DFT results

compound; symmetry; functional; result
K2Cu(C2O4)2·4H2O; P21/c; r2SCAN+rVV10 shifted to the HSE06 gap; "refractive index at 589 nm (perpendicular to the bc plane) 1.49; refractive index at 589 nm (along b) 1.54; refractive index at 589 nm (along c) 1.71"
orthorhombic cesium nitridotrioxoosmate(VIII) (CsOsO3N); #62; r2SCAN shifted to the HSE06 gap; "refractive index at 589 nm (along a) 2.05; refractive index at 589 nm (along b) 1.92; refractive index at 589 nm (along c) 1.98"